* monoclinic Y4RhSn (space group C2/c): DFT (r2SCAN) closest Y–Rh contact distance 2.83 Å, closest Y–Sn contact distance 3.20 Å
* orthorhombic Y2(CO3)2(C2O4)·2H2O (space group Cmcm): r2SCAN+rVV10 closest H–O contact distance 0.98 Å, closest C–O contact distance 1.25 Å, closest Y–O contact distance 2.33 Å
* hexagonal TaNb2B6 (space group P6/mmm): DFT (r2SCAN) plasma frequency 8.36 eV, rms electron group velocity at E_F 8.73 ×10⁵ m/s, product of electrical resistivity ρ and carrier mean free path λ 6.47 ×10⁻¹⁶ Ω m², minimum plasma frequency 7.99 eV, ħω_p (max) 8.53 eV, resistivity–mean free path product along the best axis 6.12 ×10⁻¹⁶ Ω m²
* inverse perovskite Sr3GeO (space group Pnma): DFT (r2SCAN) crystallographic density D_x 4.53 g/cm³, ΔE vs. competing phases -17 meV atom⁻¹, E_coh 4.02 eV atom⁻¹
* rhombohedral Sr4Ca3MnO8 (space group R-3m): r2SCAN+U highest phonon frequency ω_max 508 cm⁻¹, highest long-wavelength LO phonon frequency ω_LO 506 cm⁻¹, phonon band centre 249 cm⁻¹, Debye temperature from the first moment of the phonon density of states 477 K, largest gap in the phonon spectrum 0 cm⁻¹, energy of zero-point lattice vibrations 46.2 meV atom⁻¹
* orthorhombic Nb4Au (space group Fmmm): DFT (r2SCAN) unscreened free-carrier plasma energy ħω_p 5.69 eV, smallest principal Drude plasma energy ħω_p 3.88 eV, lowest plasmon energy ħω_pl 10.75 eV, localized surface plasmon resonance quality factor −ε_1/ε_2 at 633 nm 0.42, opaque-surface solar absorptance α_sol 32 %, visible light transmittance of a 10 nm film 20 %
* PtTeSe4 (space group C2/m), interstitial Te, in the growth that favours it most: r2SCAN+rVV10 with HSE06 band edges (remark: further charges may be stable) energy of formation for net charge +4 with the electron chemical potential at the VBM 1.43 eV, energy of formation for net charge +2 with the electron chemical potential at the VBM 1.35 eV, energy of formation for net charge +1 with the electron chemical potential at the VBM 1.75 eV, energy of formation for net charge 0 with the electron chemical potential at the VBM 2.17 eV
* tetragonal CrNiRh6 (space group P4/mmm): DFT (r2SCAN) net magnetization 0.022 T, spin polarization at E_F -38 %
* monoclinic Na2LiTlF6 (space group P2_1/c): hybrid DFT (HSE06) theoretical band-gap energy 5.49 eV
* orthorhombic ordered Cs0.6Li0.4I (space group Imm2): r2SCAN+rVV10 hole mass parallel to the c-axis 0.87 m_0, a-axis hole effective mass 1.7 m_0, effective hole mass parallel to b 6.4 m_0
* rhombohedral Sc3IrO6 (space group R-3): DFT (r2SCAN) volume per atom 11.7 Å³ per atom
* hexagonal ScTiN (space group P-6m2): DFT-LDA formation energy from the elements -1.44 eV atom⁻¹